Simulation summary

At the DFT (r2SCAN) level, AgN2O4 (#12) shows a cell volume V of 415.2 Å³ and a number of atoms in the cell of 28.
At the DFT (r2SCAN) level, GaMnFe2 (#63) shows a unit cell volume of 607.2 Å³ and a number of formula units Z of 12.
At the DFT (r2SCAN) level, alpha-W2C (#164) shows a cell volume V (Z = 1) of 37.47 Å³ and a volume per atom of 12.49 Å³.
According to rev-vdW-DF2, Rb2LiGaF6 (Fm-3m) has a volume of the unit cell (40 atoms) of 559.3 Å³.
According to SevenNet-0 (machine-learned potential), InGa4N2As3 (R3m) has a unit cell volume (hexagonal axes) of 597.3 Å³ and a number of atoms in the cell of 30.
According to CHGNet 0.3.0 (machine-learned potential), In4S4TeSe (Imm2) has a cell volume V of 652.0 Å³ and a number of formula units Z of 2.
At the DFT (r2SCAN) level, AlFe3Ni4Cu8S16 (#81) shows a unit-cell volume (32 atoms) of 561.0 Å³ and a volume per atom of 17.53 Å³.
At the RPBE level, WVN2 (P-6m2) shows a unit cell volume of 38.64 Å³ and a number of formula units Z of 1.
At the r2SCAN+U+rVV10 level, Mn2BrCl3 (#4) shows a cell volume V of 277.0 Å³ and a number of formula units Z of 2.
At the MACE-MPA-0 (machine-learned potential) level, rock-salt HfN (Fm-3m) shows a volume of the unit cell of 93.18 Å³ and a number of formula units Z of 4.
At the DFT (r2SCAN) level, ZnRuY4 (#15) shows a unit cell volume of 630.7 Å³ and a number of atoms in the cell of 24.
According to PET-OMAD-S (machine-learned potential), ZrLu3Se4 (#221) has a cell volume V of 169.7 Å³, a number of atoms in the cell of 8 and a volume per atom of 21.21 Å³.
According to DFT (LDA), inverse perovskite SnSr3O has a unit cell volume (5 atoms) of 127.6 Å³.
At the DFT-PBEsol level, CdTlSbBr6 (#149) shows a cell volume (Z = 1) of 313.6 Å³.
At the DFT (r2SCAN) level, Co2ZrGe (Pnma) shows a volume of the conventional unit cell (16 atoms) of 230.9 Å³.
At the rev-vdW-DF2 level, AgNO2 (Imm2) shows a volume of the conventional unit cell (8 atoms) of 107.4 Å³ and a volume per atom of 13.42 Å³.